DFT results

Crystal; Space group; System; Theory; Remark; Result
BiGaO3; P4mm, tetragonal; -; hybrid DFT (HSE06); -; "high-frequency dielectric constant ε∞ 5.06; optical refractive index 2.25; optical birefringence 0.239; sub-bandgap reflectance 0.148; electronic polarizability 8.80 Å³ per formula unit"
sapphire (Al2O3); -; aluminum vacancy adjacent to a substitutional silicon impurity at the aluminum site; hybrid DFT (HSE06); "Si_Al–v_Al can rearrange into a lower defect; another spin is within 0.1 eV"; total spin moment for q = +1 3 Bohr magnetons
Cr(110)/TeO2(101); -; -; r2SCAN+rVV10; the interface didn't stay intact; separation between the metal and substrate slabs 0.07 Å
Nb3Sb2Te5; I-43m, cubic; negative charge carriers (e⁻); r2SCAN+SOC; The undoped crystal's own electrons and holes change the coefficient by 10 μV/K or more up to 10¹⁹ per cm³ at 900 K, and the second set's often at heavier doping and lower temperature too. Those values hang on the gap, and on giving electrons and holes the same relaxation time. r2SCAN usually makes a gap too narrow. HSE06 gives these bands a gap of 1.17 eV; "Seebeck coefficient at 600 K and a carrier concentration of 1e+18 cm⁻³ -671 μV/K; Seebeck coefficient at 600 K and a carrier concentration of 1e+19 cm⁻³ -474 μV/K; Seebeck coefficient at 600 K and a carrier concentration of 1e+20 cm⁻³ -281 μV/K; Seebeck coefficient at 600 K and a carrier concentration of 1e+21 cm⁻³ -98 μV/K"
Zr3Ni3Sb4; I-43d, cubic; 600 K; DFT (r2SCAN); -; "phononic part of the thermal conductivity 2.0 W/(m·K); isotope-pure lattice thermal conductivity (LTC) 2.1 W/(m·K); κL at 100 nm grain size 1.7 W/(m·K); phonon thermal diffusivity Dph 0.93 mm²/s; CV per unit volume 2.17 MJ/(m³ K); specific-heat-weighted anharmonic phonon linewidth in percent of frequency 1.7"
Cs3Re2SF10; I4/mmm; -; DFT (r2SCAN); -; "absolute value of the nuclear quadrupole coupling constant of sulfur 6.73 MHz; position of the highest-frequency peak in the sulfur NQR spectrum 3.37 MHz"
LaRhH4; Immm; -; DFT (r2SCAN); -; "electric field gradient (EFG) Vzz at hydrogen nuclei 0.92 ×10²¹ V/m²; H quadrupolar asymmetry parameter ηQ 0.10; absolute value of the nuclear quadrupole coupling constant of hydrogen 0.064 MHz; position of the highest-frequency peak in the hydrogen NQR spectrum 0.049 MHz"
Mg5In2Ga; I4/mmm, tetragonal; -; DFT (r2SCAN); -; "avg. Bader charge (Mg) 1.23 e; avg. Bader charge (In) -1.32 e; avg. Bader charge (Ga) -3.50 e"